- Mn5Co in Cmmm: DFT-LDA (remark: doubtful) net magnetic moment per f.u. 0.23 μ_B
- HfTaN3 in Pnma: HSE06 hybrid DFT net magnetic moment per f.u. 0.00 μ_B
- Co2NiIn2 in R3m, rhombohedral: r2SCAN meta-GGA (remark: another spin order may be lower) net magnetic moment per f.u. 3.66 μ_B
- HfFe4Ag in F-43m, cubic: HSE06 hybrid DFT net magnetic moment per f.u. 10.02 μ_B
- KBa2Zn3Si3 in P-62m, hexagonal: DFT (PBE) net magnetic moment per f.u. 0.00 μ_B
- K3CeP2S8 in P21/c, monoclinic: HSEsol net magnetic moment per f.u. 1.00 μ_B
- LiAg3Te2 in P21/c: r2SCAN meta-GGA net magnetic moment per f.u. 0.00 μ_B
- Nb6PbSi in F4132: r2SCAN meta-GGA net magnetic moment per f.u. 0.00 μ_B